PBEsol+D3(BJ) predicts that KTlS2 [P-6m2] has a formation energy from the elements of -0.69 eV per atom.
r2SCAN predicts that ScGa3O3 [C2/m] has a formation energy from the elements of -2.03 eV per atom.